orthorhombic Ni14IrSn [Amm2, no. 38] by DFT (r2SCAN) → site moments (Ir) 0.37 μB
triclinic Ni3Pd2Pt [P-1, no. 2] by DFT (r2SCAN) → site moments (Pt) 0.36 μB
rhombohedral CaEuPBr [R3m, no. 160] by r2SCAN+rVV10 → site moments (Eu) 6.81 μB, site moments (P) -0.06 μB
monoclinic SrCr(PO4)2 [C2/m, no. 12] by r2SCAN+U → site moments (Cr) 1.78 μB
trigonal Rb3Na2HgF9 [P-3m1, no. 164] by DFT (r2SCAN) → site moments (Hg) 0.52 μB
tetragonal Ni2Pd9Cu [P4/mmm, no. 123] by DFT (r2SCAN) → site moments (Ni) 1.18 μB
tetragonal Ca4AmN5 [I4/m, no. 87] by DFT (r2SCAN) → site moments (Am) 3.16 μB
rhombohedral Zr6InC [R-3, no. 148] by DFT (r2SCAN) → site moments (Zr) 0.06 μB
BaScAs [P4/nmm] by r2SCAN+rVV10 → site moments (Sc) 0.56 μB, site moments (As) -0.04 μB
tetragonal SrNiRhSb2 [P4/nmm, no. 129] by DFT (r2SCAN) → site moments (Rh) 0.32 μB
monoclinic C16H24Cl4CuN2 [C2, no. 5] by r2SCAN+rVV10 → site moments (Cu) 0.57 μB
rhombohedral Y2Fe15Co2 [R-3m, no. 166] by DFT (r2SCAN) → site moments (Y) -0.37 μB, site moments (Co) 2.05 μB
monoclinic BaSr8In2 [C2/m, no. 12] by DFT (r2SCAN) → site moments (In) -0.06 μB
monoclinic Cs3NaU2S6 [C2/m, no. 12] by r2SCAN+rVV10 → site moments (U) 1.95 μB
hexagonal Zr2TiAl3 [P6_3/mmc, no. 194] by DFT (r2SCAN) → site moments (Ti) 0.55 μB
rhombohedral NiReF6 [R-3, no. 148] by r2SCAN+U → site moments (Ni) -1.74 μB, site moments (Re) 1.47 μB, site moments (F) 0.04 μB
tetragonal Rh2FeSi [I4/mmm, no. 139] by DFT (r2SCAN) → site moments (Rh) 0.43 μB, site moments (Fe) 3.30 μB
cubic Ni(NO3)2 [Pa-3, no. 205] by r2SCAN+U → site moments (Ni) 1.73 μB
rhombohedral SrSc(BO3)2 [R-3, no. 148] by DFT (r2SCAN) → site moments (O) 0.11 μB
Ag3ReI2Cl6 [C2/m] by r2SCAN+rVV10 → site moments (Re) 1.45 μB, site moments (I) -0.05 μB
trigonal K3Ag2MnCl8 [P-3m1, no. 164] by r2SCAN+U+rVV10 → site moments (Ag) -0.09 μB, site moments (Mn) 4.11 μB
cubic AlMo4Te4Se4 [F-43m, no. 216] by DFT (r2SCAN) → site moments (Mo) 0.19 μB
tetragonal CaAmV2O8 [I-4m2, no. 119] by DFT (r2SCAN) → site moments (Am) 4.67 μB
monoclinic Mn6OF11 [Cm, no. 8] by r2SCAN+U → site moments (O) -0.04 μB
tetragonal TaCr3Pt12 [P4/mmm, no. 123] by DFT (r2SCAN) → site moments (Ta) 0.03 μB
orthorhombic Cr2IrAl2B2 [Cmmm, no. 65] by DFT (r2SCAN) → site moments (Cr) 0.42 μB
cubic Rb4LiZn3F12 [Im-3m, no. 229] by DFT (r2SCAN) → site moments (Zn) 0.12 μB
LaAg2F6 [C2/m] by DFT (r2SCAN) → site moments (Ag) 0.31 μB
orthorhombic VPd5Au2 [Pbam, no. 55] by DFT (r2SCAN) → site moments (V) 1.89 μB
HfZr3Cu2 [P4/mmm] by DFT (r2SCAN) → site moments (Cu) 0.06 μB
tetragonal MnRhSnO6 [P4_2nm, no. 102] by r2SCAN+U → site moments (Mn) 2.65 μB, site moments (Rh) -0.51 μB
Fe14GaSi [P4/mmm] by DFT (r2SCAN) → site moments (Ga) -0.14 μB, site moments (Si) -0.16 μB